Computed values

Task: estimate the r2SCAN+rVV10 result for YI2 (space group R3m).
Answer: energy above the hull (EAH) 0.0 meV per atom, atomization energy per atom 3.91 eV/atom, density 5.29 g cm⁻³ and formation energy per atom including spin-orbit coupling -1.477 eV/atom

Task: estimate the r2SCAN+rVV10 result for K8Br5Cl3 (space group R-3m).
Answer: energy above the hull (EAH) 4 meV per atom, atomization energy per atom 3.26 eV/atom and density 2.56 g cm⁻³

Task: estimate the r2SCAN+rVV10 result for K4Np3PuS8 (space group R-3m).
Answer: energy above the hull (EAH) 0.0 meV per atom, atomization energy per atom 4.88 eV/atom, density 5.27 g cm⁻³ and formation energy per atom including spin-orbit coupling -1.916 eV/atom

Task: estimate the r2SCAN+rVV10 result for Na3Pr2NdSe6 (space group C2/m) (remark: 4f levels left out).
Answer: energy above the hull (EAH) 0.0 meV per atom and density 4.93 g cm⁻³

Q: What does r2SCAN+rVV10 give for PbOsCl6 (space group C2/c)?
A: The energy above the hull (EAH) is 0.0 meV per atom, the atomization energy per atom is 3.42 eV/atom, the density is 5.13 g cm⁻³ and the formation energy per atom including spin-orbit coupling is -0.945 eV/atom.

Q: What does DFT-r2SCAN give for Ba6Zn6HfS14 (space group I4/mcm)?
A: The energy above the hull (EAH) is 3 meV per atom, the atomization energy per atom is 4.29 eV/atom, the density is 4.62 g cm⁻³ and the formation energy per atom including spin-orbit coupling is -1.743 eV/atom.

Q: What does DFT-r2SCAN give for Li2InGaO4 (space group P2/m)?
A: The energy above the hull (EAH) is 67 meV per atom, the atomization energy per atom is 4.49 eV/atom and the density is 5.52 g cm⁻³.

Q: What does r2SCAN+rVV10 give for Cs3VS4 (space group Pnma)?
A: The energy above the hull (EAH) is 0.0 meV per atom, the atomization energy per atom is 3.90 eV/atom and the density is 3.58 g cm⁻³.

Q: What does r2SCAN+rVV10 give for FrTl3Br8 (space group P-3m1)?
A: The energy above the hull (EAH) is 94 meV per atom, the density is 4.15 g cm⁻³ and the formation energy per atom including spin-orbit coupling is -0.800 eV/atom.

Task: estimate the r2SCAN+U result for ZnMo2O4 (space group P1).
Answer: energy above the hull (EAH) 36 meV per atom and density 6.40 g cm⁻³

Q: What does r2SCAN+rVV10 give for (TeCl3)(AsF6) (space group P21/c)?
A: The energy above the hull (EAH) is 0.0 meV per atom, the atomization energy per atom is 3.16 eV/atom, the density is 3.40 g cm⁻³ and the formation energy per atom including spin-orbit coupling is -1.810 eV/atom.

Q: What does r2SCAN+rVV10 give for C12H12Cl2N2Zn (space group P21/m)?
A: The energy above the hull (EAH) is 150 meV per atom, the atomization energy per atom is 4.84 eV/atom and the density is 1.71 g cm⁻³.

Q: What does DFT-r2SCAN give for Na4Al3Si3O12I (space group P-43n)?
A: The energy above the hull (EAH) is 0.0 meV per atom, the atomization energy per atom is 5.68 eV/atom, the density is 2.62 g cm⁻³ and the formation energy per atom including spin-orbit coupling is -2.873 eV/atom.

Q: What does r2SCAN+U give for Fe2OF3 (space group Pmn21)?
A: The energy above the hull (EAH) is 32 meV per atom and the density is 4.39 g cm⁻³.

Q: What does r2SCAN+rVV10 give for C3HClS3 (space group P21/c)?
A: The energy above the hull (EAH) is 301 meV per atom, the atomization energy per atom is 4.36 eV/atom and the density is 1.99 g cm⁻³.

Task: estimate the DFT-r2SCAN result for RbLi2Cd2F7 (space group I4/mmm).
Answer: energy above the hull (EAH) 83 meV per atom, atomization energy per atom 3.74 eV/atom and density 4.50 g cm⁻³